compound & space group & theory & remark & result & experimental value \\
\hline
HfP2Se6 & R3 & r2SCAN+rVV10 and r2SCAN & signs depend on the cell's orientation & piezoelectric strain coefficient (d11) 0.2 pC/N; piezoelectric strain coefficient (d14) -2.6 pC/N; piezoelectric strain coefficient (d15) 1.4 pC/N; piezoelectric strain coefficient (d22) 2.0 pC/N; piezoelectric strain coefficient (d31) 0.1 pC/N; piezoelectric strain coefficient (d33) -0.6 pC/N & - \\
Cu2HgSiSe3S & Cm & r2SCAN meta-GGA & signs depend on the cell's orientation & piezoelectric strain coefficient (d11) 2.3 pC/N; piezoelectric strain coefficient (d12) 0.1 pC/N; piezoelectric strain coefficient (d13) -1.3 pC/N; piezoelectric strain coefficient (d15) -14.1 pC/N; piezoelectric strain coefficient (d24) 11.5 pC/N; piezoelectric strain coefficient (d26) 0.1 pC/N & - \\
Ge3Si13 & P1 & r2SCAN meta-GGA & signs depend on the cell's orientation & piezoelectric strain coefficient (d21) 0.0 pC/N; piezoelectric strain coefficient (d22) 0.0 pC/N; piezoelectric strain coefficient (d23) 0.0 pC/N; piezoelectric strain coefficient (d24) 0.0 pC/N; piezoelectric strain coefficient (d25) 0.0 pC/N; piezoelectric strain coefficient (d26) 0.0 pC/N & - \\
MgGa2TiO6 & R3 & r2SCAN meta-GGA & signs depend on the cell's orientation & piezoelectric strain coefficient (d11) -5.2 pC/N; piezoelectric strain coefficient (d14) 8.8 pC/N; piezoelectric strain coefficient (d15) -0.8 pC/N; piezoelectric strain coefficient (d22) -0.6 pC/N; piezoelectric strain coefficient (d31) 0.3 pC/N; piezoelectric strain coefficient (d33) 0.0 pC/N & - \\
Na4FeO3 & Cc & r2SCAN+U and HSE06 & signs depend on the cell's orientation & piezoelectric strain coefficient (d11) -9.4 pC/N; piezoelectric strain coefficient (d12) 7.3 pC/N; piezoelectric strain coefficient (d13) -2.0 pC/N; piezoelectric strain coefficient (d15) -2.3 pC/N; piezoelectric strain coefficient (d24) -2.4 pC/N; piezoelectric strain coefficient (d26) 0.0 pC/N & - \\
gray selenium & - & r2SCAN+rVV10 and r2SCAN & signs depend on the cell's orientation & piezoelectric strain coefficient (d11) -63.6 pC/N; piezoelectric strain coefficient (d14) 45.4 pC/N & piezoelectric coefficient d14 = 25 pC/N (trigonal, single crystal, resonance and wave methods) \\
InPSe3S & P1 & r2SCAN+rVV10 and r2SCAN & signs depend on the cell's orientation & piezoelectric strain coefficient (d31) 5.7 pC/N; piezoelectric strain coefficient (d32) -4.0 pC/N; piezoelectric strain coefficient (d33) -2.6 pC/N; piezoelectric strain coefficient (d34) 0.4 pC/N; piezoelectric strain coefficient (d35) 3.7 pC/N; piezoelectric strain coefficient (d36) -11.5 pC/N & - \\
ZnGa2SeS3 & P1 & r2SCAN meta-GGA & signs depend on the cell's orientation & piezoelectric strain coefficient (d11) 0.5 pC/N; piezoelectric strain coefficient (d12) -0.1 pC/N; piezoelectric strain coefficient (d13) -0.1 pC/N; piezoelectric strain coefficient (d14) -2.0 pC/N; piezoelectric strain coefficient (d15) -0.8 pC/N; piezoelectric strain coefficient (d16) 0.3 pC/N & - \\
magnesium silicon phosphide (MgSiP2) & Pna2_1 & r2SCAN meta-GGA & signs depend on the cell's orientation & piezoelectric strain coefficient (d15) -6.5 pC/N; piezoelectric strain coefficient (d24) -2.0 pC/N; piezoelectric strain coefficient (d31) -1.1 pC/N; piezoelectric strain coefficient (d32) -2.6 pC/N; piezoelectric strain coefficient (d33) 3.8 pC/N & - \\
monoclinic Cu2GeS3 & Cc & r2SCAN meta-GGA & signs depend on the cell's orientation & piezoelectric strain coefficient (d11) 1.2 pC/N; piezoelectric strain coefficient (d12) -0.5 pC/N; piezoelectric strain coefficient (d13) -0.4 pC/N; piezoelectric strain coefficient (d15) -0.2 pC/N; piezoelectric strain coefficient (d24) -0.2 pC/N; piezoelectric strain coefficient (d26) -0.7 pC/N & - \\
YMgCuP2 & P3m1 & r2SCAN meta-GGA & signs depend on the cell's orientation & piezoelectric strain coefficient (d15) -8.0 pC/N; piezoelectric strain coefficient (d22) 2.6 pC/N; piezoelectric strain coefficient (d31) -9.4 pC/N; piezoelectric strain coefficient (d33) 40.8 pC/N & - \\
HgZnS2 & Cm & r2SCAN meta-GGA & signs depend on the cell's orientation & piezoelectric strain coefficient (d31) 1.2 pC/N; piezoelectric strain coefficient (d32) -4.4 pC/N; piezoelectric strain coefficient (d33) 2.7 pC/N; piezoelectric strain coefficient (d35) -8.5 pC/N & - \\